Computed values

compound  symmetry  theory  electron band mass [m₀]
LiSr2IO6  C2/m  r²SCAN  0.74
EuGdAl3O7  P2_1, #4  r²SCAN  0.77
YAlSe3  Ama2, #40  r²SCAN+rVV10  0.63
ordered K2Sn0.5Si0.5S3  P1, #1  r²SCAN+rVV10  1.30
Na3Sc2PuSe6  C2/m, #12  r²SCAN  9.10
Rb2TlInBr4  P2/m  r²SCAN  0.45
Ra2GdTaO6  Fm-3m, #225  r²SCAN  0.63
Ge6H18F2N2Pd  C2/m, #12  r²SCAN+rVV10  1.02
K2ZrSe3  Cmcm, #63  r²SCAN+rVV10  0.68
MgCd2Sn2O5  Cm, #8  GGA-PBEsol  0.58
La2Zr2O5Te2  I4/mmm  r²SCAN+rVV10  0.83
RaSrCrAmO6  C2/c, #15  r²SCAN+U  2.40